r²SCAN predicts that CaP2O6 in Cc has a single-crystal elastic constant C46 of -18.0 GPa.